KScW2O8 [P-3m1] was studied in r2SCAN+rVV10, where its bulk modulus equals 43 GPa. Au2PdCa4 [R-3m, No. 166] was studied in r²SCAN, where its interband ε2 (0.5 eV) equals 65, its interband ε2 (0.75 eV) equals 74, its interband ε2 (1 eV) equals 43, its interband ε2 (1.25 eV) equals 21, its interband ε2 (1.5 eV) equals 11 and its interband ε2 (2 eV) equals 8.6. Within r²SCAN, NdGeSi [Imma] is found to have a permittivity at 633 nm (ε1) of -6.9 and a permittivity at 633 nm (ε2) of 19. the Rh(001)/baddeleyite-type HfO2(111) interface was studied in r2SCAN+rVV10 with HSE06 band edges, where its electron barrier equals 2.34 eV. Within r²SCAN, Sr2Ca3Zn2 [C2/m] is found to have a nearest neighbours (Ca–Zn) of 3.16 Å and a nearest neighbours (Sr–Zn) of 3.32 Å. ZrPdAu4 [C2/m] was studied in r²SCAN, where its resistivity times mean free path along worst axis equals 25.5 ×10⁻¹⁶ Ω m². R-3m RbLuO2(0001) deposited on Fd-3m Ge(111) was studied in r2SCAN+rVV10, where its work of separation equals 0.517 J/m², its shortest distance across equals 3.71 Å and its interface dipole equals -3.86 eV. Within HSE06, SnCaSr [P-62m, No. 189] is found to have a theoretical band gap of 0.3 eV.